C₄Ca₃Co [C2/m, no. 12]; r2SCAN; nearest neighbours (C–C): 1.30 Å; nearest neighbours (Co–C): 1.83 Å; nearest neighbours (Ca–C): 2.52 Å; nearest neighbours (Ca–Co): 2.70 Å